Computed values

r²SCAN+rVV10 predicts that tetragonal PrBi2O4Br [P4/mmm] has a cell volume (8 atoms) of 144.1 Å³ and a volume per atom of 18.01 Å³. DFT-r2SCAN gives GeSeS [Cc] a cell volume of 1015 Å³, a number of atoms in the cell of 36 and a volume per atom of 28.19 Å³. DFT-r2SCAN gives monoclinic MgGa2O2 [C2/m] a cell volume (20 atoms) of 319.0 Å³. rev-vdW-DF2 predicts that trigonal WMoSeTe3 [P-3m1] has a cell volume of 289.9 Å³ and a number of formula units Z of 2.